Simulation summary

Within DFT-r2SCAN, MnRhCoAl [F-43m] is found to have a C12 of 124.6 GPa, a C44 of 133.4 GPa, a largest local spin magnetic moment μ_spin of 3.393 Bohr magnetons, a Voigt-Reuss-Hill Poisson ratio ν_VRH of 0.249, a longitudinal wave velocity of the polycrystalline aggregate of 6.215 km s⁻¹ and a transverse sound velocity v_t of the polycrystalline aggregate of 3.592 km s⁻¹.